Computed values

r2SCAN run on orthorhombic MgNiSn₂ in Cmcm finished: perceptual lightness L* = 82, a* value = 1, b* coordinate in CIELAB colour space = 2, colour coordinate C* (CIELAB) = 2